We ran PBE+D3(BJ) on WMoS4 (space group Cm) and found that its unit cell volume is 207.3 Å³ and its number of formula units Z is 2. We ran r²SCAN on CuInSi2P4 (space group I-4) and found that its unit cell volume (16 atoms) is 312.3 Å³ and its volume per atom is 19.52 Å³. We ran r²SCAN on Ni2MnS3 (space group R-3c) and found that its unit cell volume (hexagonal axes) is 539.3 Å³ and its number of atoms in the cell is 36. We ran r²SCAN on Mn5Co3 (space group Im-3m) and found that its volume of the unit cell is 194.9 Å³, its number of atoms in the cell is 16 and its volume per atom is 12.18 Å³.